Ti4CoRh (P4/mmm) by r²SCAN => bulk modulus 155 GPa
FeS2O6 (P-1, triclinic) by r²SCAN+U => formation energy relative to the convex hull 71 meV/atom, mass per unit volume 2.76 g cm⁻³
TlMnTeO6 (P312, trigonal) by r²SCAN => DOS at E_F with SOC 0.22 per eV per atom
Sr4CaTa3O12 (strontium calcium tantalum oxide) (Im-3m, cubic) by r²SCAN => η_Q(Ta) 0.00, magnitude of C_Q(Ta) 4156 MHz, frequency of the uppermost Ta NQR line 891 MHz
Ba3Zn2Sb4 (C2/m) by r²SCAN+rVV10 => Fermi-level DOS projected onto Ba 5d orbitals (per eV per Ba atom) 0.092, Fermi-level DOS projected onto Zn 3d orbitals (per eV per Zn atom) 0.002, Fermi-level DOS projected onto Sb 5s orbitals (per eV per Sb atom) 0.008, Fermi-level DOS projected onto Sb 5p orbitals (per eV per Sb atom) 0.13
Ca2LaNbO6 (calcium lanthanum niobium oxide) (R3, rhombohedral), Zr_La by r²SCAN with HSE06 band edges (remark: further charges may be stable) => E_ZPL (hole capture, initial charge 0) 4.32 eV, relaxation energy E_rel (hole capture, initial charge 0) 0.97 eV, mean phonon energy ħω for hole capture at q = 0 76 meV, lower limit of the Huang-Rhys parameter for hole capture at q = 0 12.8, classical energy barrier for hole capture by multiphonon emission at charge 0 2.88 eV, emission peak energy for radiative hole capture in charge state 0 3.35 eV
ZnMnGeO4 (Pnma, orthorhombic) by r²SCAN+U => gravimetric heat capacity at constant volume (298 K) 0.528 kJ/(kg K)
C12H8I4N2O2Ru (P-1, triclinic) by r²SCAN+rVV10 => formation energy relative to the convex hull 183 meV/atom, cohesive energy of the solid 4.97 eV/atom, mass per unit volume 2.97 g cm⁻³, E_form (SOC) -0.179 eV/atom
Ta-W-Nb compound Ta2W2Nb (I4mm, tetragonal) by GGA-PBEsol => lowest optical-branch frequency at the BZ center (negative for an imaginary mode) 80.86 cm⁻¹
Y2MnN3 (Immm) by r²SCAN => calculated band gap E_g 0.18 eV
Fe2HfSb (iron hafnium antimonide) (P63/mmc, hexagonal) by r²SCAN => Fermi-level DOS projected onto Fe 3d orbitals (per eV per Fe atom) 0.75, Fermi-level DOS projected onto Hf 5d orbitals (per eV per Hf atom) 0.36, Fermi-level DOS projected onto Sb 5s orbitals (per eV per Sb atom) 0.021, Fermi-level DOS projected onto Sb 5p orbitals (per eV per Sb atom) 0.15
PbBi6O4(PO4)4 (P-1, triclinic) by r²SCAN => bulk/shear modulus ratio 1.79, longitudinal sound velocity 3.98 km s⁻¹, shear wave velocity 2.25 km s⁻¹, average sound speed v_avg 2.50 km s⁻¹, Debye temp. 311 K, lower limit of lattice thermal conductivity 0.82 W m-1 K-1
Pm-3m NiAl(110)/Pnma SrSnO3(001) by r²SCAN+rVV10 (remark: this method failed a lab check: work of separation) => W_sep 1.97 J/m^2
Ba-Ag-In compound Ba2AgIn3 (Cm, monoclinic) by r²SCAN => saturation magnetic polarisation J_s 0.022 T, spin polarisation at the Fermi level 15 %
SnAt2, two-dimensional (2D) nanosheet, two layers, parallel, At over At by LDA+SOC => E_vac − E_VBM 5.05 eV
TbBS3 (Pna21) by r²SCAN => stiffness coefficient c44 42.8 GPa, stiffness coefficient c55 41.5 GPa, stiffness coefficient c66 38.0 GPa
Na2GaRhO4 (sodium gallium rhodium oxide) (P2/m, monoclinic) by r²SCAN => electron effective mass along the a axis 0.51 m_0, electron effective mass along the b axis 1.0 m_0, electron effective mass perpendicular to the ab plane 1.4 m_0
Na4ZrSe4 (sodium zirconium selenide) (P42/nmc, tetragonal) by r²SCAN+rVV10 => net spin moment 0.00 μ_B/atom
Mg2H2O3 (P-3m1, trigonal), -2% uniaxial strain along [11-20] by HSE06+D3 => calculated band gap E_g 5.85 eV
Nb-Cr compound Nb5Cr (Cmmm, orthorhombic) by PET-OMat-S (machine-learned potential) => lowest optical-branch frequency at the BZ center (negative for an imaginary mode) 118.3 cm⁻¹
RbAlSi (rubidium aluminum silicide) (P63/mmc, hexagonal) by r²SCAN => atomic volume 30.4 Å3/atom
Pd6CoAl2 (Fmmm) by r²SCAN (remark: doubtful: the cells may be in different spin or electronic states, so their differences needn't come from the stated change) => net spin moment 0.28 μ_B/atom
TaRuP (tantalum ruthenium phosphide) (Pnma, orthorhombic) by r²SCAN => average on-site force constant of Ta 193 N/m, average on-site force constant of Ru 256 N/m, average on-site force constant of P 237 N/m
defect chalcopyrite CdAl2Se4 (I-4, tetragonal), +1.6% biaxial strain in the (001) plane, other dimensions held by r²SCAN => strain energy 2.957 meV/atom, average in-plane stress (tensile positive) 1.213 GPa